Task: estimate the r2SCAN result for tetragonal GaRh₄Mg₂Si (P4/mmm).
Answer: E above hull 0.0 meV per atom, energy of cohesion 4.88 eV atom⁻¹, total DOS at the Fermi energy 0.19 per eV per atom, band value of the electronic specific heat coefficient 3.52 mJ/(mol K²) and ρ 8.58 g/cm³

Task: estimate the r2SCAN result for hexagonal MoN (P6₃/mmc).
Answer: 50 K vibrational entropy 1.0 J/(mol K), 100 K vibrational entropy 6.6 J/(mol K), 200 K vibrational entropy 21.2 J/(mol K), 298 K vibrational entropy 34.6 J/(mol K), 600 K vibrational entropy 64.4 J/(mol K) and 1000 K vibrational entropy 88.8 J/(mol K)

Task: estimate the r2SCAN result for orthorhombic In₃Ni₅ (Cmmm).
Answer: E above hull 105 meV per atom, energy of cohesion 3.87 eV atom⁻¹, total DOS at the Fermi energy 0.61 per eV per atom, band value of the electronic specific heat coefficient 11.52 mJ/(mol K²) and ρ 9.52 g/cm³

Q: What does r²SCAN+rVV10 give for amorphous 85.1SiO₂·6.4Al₂O₃·8.5CaO (remark: a learned potential made the glass)?
A: The vibrational entropy at 300 K is 1.76 k_B per atom and the zero-point vibrational energy is 101 meV per atom.

Task: estimate the r2SCAN result for tetragonal InHfIr₂ (I4/mmm).
Answer: E above hull 0.0 meV per atom, energy of cohesion 6.51 eV atom⁻¹, total DOS at the Fermi energy 0.21 per eV per atom, band value of the electronic specific heat coefficient 2.00 mJ/(mol K²), ρ 16.7 g/cm³ and formation energy with SOC -0.745 eV atom⁻¹

Q: What does r2SCAN give for orthorhombic Ag₃TeF₈ (C222)?
A: The E above hull is 160 meV per atom, the energy of cohesion is 3.03 eV atom⁻¹, the total DOS at the Fermi energy is 0.44 per eV per atom, the band value of the electronic specific heat coefficient is 12.5 mJ/(mol K²), the ρ is 4.48 g/cm³ and the formation energy with SOC is -1.526 eV atom⁻¹.

Task: estimate the r2SCAN result for Zr2TiIr2In3 (Amm2).
Answer: E above hull 22 meV per atom, energy of cohesion 5.36 eV atom⁻¹, total DOS at the Fermi energy 0.28 per eV per atom, band value of the electronic specific heat coefficient 5.28 mJ/(mol K²), ρ 10.29 g/cm³ and formation energy with SOC -0.670 eV atom⁻¹

Q: What does r²SCAN+rVV10 give for orthorhombic MgCaSrSbAs (Cmc2₁)?
A: The 50 K vibrational entropy is 22.5 J/(mol K), the 100 K vibrational entropy is 68.0 J/(mol K), the 200 K vibrational entropy is 137.5 J/(mol K), the 298 K vibrational entropy is 183.5 J/(mol K), the 600 K vibrational entropy is 268.5 J/(mol K) and the 1000 K vibrational entropy is 331.5 J/(mol K).

Task: estimate the r2SCAN result for hexagonal Sn₃Rh₆LaSi (P6̄m2).
Answer: E above hull 0.0 meV per atom, energy of cohesion 5.36 eV atom⁻¹, total DOS at the Fermi energy 0.47 per eV per atom, band value of the electronic specific heat coefficient 12.1 mJ/(mol K²), ρ 9.88 g/cm³ and formation energy with SOC -0.716 eV atom⁻¹

Q: What does r2SCAN give for cubic Fe (Fm3̄m) (remark: doubtful: differences from other cells or methods may come from unequal k-meshes, smearings or other settings)?
A: The entropy at 298.15 K is 26.66 J/(mol K).
In the lab, Fe (α cubic, Im-3m) shows a standard entropy of 27 J/(mol K).

Q: What does r2SCAN give for HfVAl6 (P4/mmm)?
A: The E above hull is 23 meV per atom, the energy of cohesion is 4.44 eV atom⁻¹, the total DOS at the Fermi energy is 0.26 per eV per atom, the band value of the electronic specific heat coefficient is 4.88 mJ/(mol K²), the ρ is 5.16 g/cm³ and the formation energy with SOC is -0.365 eV atom⁻¹.

Task: estimate the r2SCAN result for SrPdSnSi2 (I4mm).
Answer: E above hull 91 meV per atom, energy of cohesion 4.17 eV atom⁻¹, total DOS at the Fermi energy 0.34 per eV per atom, band value of the electronic specific heat coefficient 3.95 mJ/(mol K²), ρ 5.74 g/cm³ and formation energy with SOC -0.472 eV atom⁻¹

Q: What does r2SCAN give for rhombohedral Pt₇Ni₂La₃ (R3̄m)?
A: The E above hull is 18 meV per atom, the energy of cohesion is 6.01 eV atom⁻¹, the total DOS at the Fermi energy is 0.55 per eV per atom, the band value of the electronic specific heat coefficient is 15.5 mJ/(mol K²), the ρ is 14.23 g/cm³ and the formation energy with SOC is -0.916 eV atom⁻¹.

Task: estimate the r²SCAN+rVV10 result for SrLaAgS3 (Pnma).
Answer: 50 K vibrational entropy 28.2 J/(mol K), 100 K vibrational entropy 79.2 J/(mol K), 200 K vibrational entropy 160.2 J/(mol K), 298 K vibrational entropy 215.4 J/(mol K), 600 K vibrational entropy 316.8 J/(mol K) and 1000 K vibrational entropy 392.4 J/(mol K)

Task: estimate the r2SCAN result for hexagonal PtGdP (P6̄m2).
Answer: E above hull 0.0 meV per atom, energy of cohesion 5.85 eV atom⁻¹, total DOS at the Fermi energy 0.28 per eV per atom, band value of the electronic specific heat coefficient 1.98 mJ/(mol K²), ρ 10.92 g/cm³ and formation energy with SOC -1.470 eV atom⁻¹

Task: estimate the PBEsol+DMFT result for orthorhombic MnHf₄ (Ibam) (+0.5% biaxial strain parallel to (001)).
Answer: electronic specific heat coefficient C_el/T 21.450 mJ/(mol K²)